First-principles data

Cu2SeS4 (P21) / r²SCAN+rVV10 / unit-cell volume (14 atoms): 295.4 Å³
NbCuIn2 (P4/mmm) / MACE-MPA-0 (machine-learned potential) / unit cell volume: 72.23 Å³ / number of atoms in the cell: 4
La3MoS6 (Pmc2_1, no. 26) / r²SCAN+rVV10 / unit-cell volume (Z = 8): 1798 Å³
1T-PtS2 (P-3m1, no. 164) / r²SCAN+D4 / conventional cell volume (Z = 1): 56.82 Å³
K3NbTeS3 (Pnma) / r²SCAN+rVV10 / cell volume (32 atoms): 1004 Å³ / volume per atom: 31.37 Å³
FeTaNbO6 (Cm) / MACE-MPA-0 (machine-learned potential) / conventional cell volume (18 atoms): 234.1 Å³ / volume per atom: 13.00 Å³
AuInPd2 (P4/mmm, no. 123) / PET-OMat-S (machine-learned potential) / cell volume: 68.43 Å³ / number of atoms in the cell: 4
O6Pb2TiZr (P4mm, no. 99) / PBEsol / unit cell volume: 133.7 Å³ / number of atoms in the cell: 10
Al5P2As2N (R3m) / PBEsol / volume of the conventional unit cell (hexagonal axes, 30 atoms): 576.3 Å³
o-P2Si (Pnma, no. 62) / r²SCAN+rVV10 / volume of the conventional unit cell (24 atoms): 493.6 Å³
Al3Cu2PdSc2Zr (Amm2, no. 38) / HSE06 (remark: doubtful: it relaxed to a cell whose proportions differ from the given one's by over 8%) / unit-cell volume (Z = 2): 307.1 Å³
Cl6MnZr2 (P-3m1, no. 164) / r²SCAN+U / volume of the conventional unit cell (9 atoms): 217.3 Å³
V5Os (Cmmm) / optPBE-vdW / unit cell volume: 161.7 Å³ / number of atoms in the cell: 12 / volume per atom: 13.47 Å³
MgZrRuRh (P-42m) / MACE-MPA-0 (machine-learned potential) / conventional cell volume (16 atoms): 261.8 Å³ / volume per atom: 16.36 Å³
GaB2N2P (I-4m2) / MS2 / cell volume V (Z = 2): 116.7 Å³
SnPd4Te5Se5 (P3m1) / r²SCAN+rVV10 / cell volume: 348.6 Å³ / number of formula units Z: 1 / volume per atom: 23.24 Å³
Ba2TaO5 (Immm) / r2SCAN / unit cell volume: 323.4 Å³ / number of atoms in the cell: 16
CdCe2Pd2 (P4/mbm, no. 127) / SevenNet-0 (machine-learned potential) / conventional cell volume: 234.5 Å³ / number of atoms in the cell: 10
CoNi2PtSi4 (Pm, no. 6) / PBEsol / unit cell volume (8 atoms): 99.92 Å³
CaGe2O6Pb (P4/mmm, no. 123) / MACE-MPA-0 (machine-learned potential) / unit cell volume (Z = 1): 114.2 Å³ / volume per atom: 11.42 Å³
EuGe2-type BaSi2 / PBEsol / unit cell volume (3 atoms): 73.31 Å³
LiO3Ta (Fd-3m, no. 227) / r2SCAN / volume of the conventional unit cell (Z = 16): 1102 Å³
Ga2O6SbSc (Pcc2, no. 27) / HSEsol+SOC / cell volume V (Z = 2): 246.9 Å³
diamond-cubic Ge (Fd-3m, no. 227) / PET-MAD-S 1.6 (machine-learned potential) / unit cell volume (8 atoms): 184.0 Å³ / volume per atom: 23.01 Å³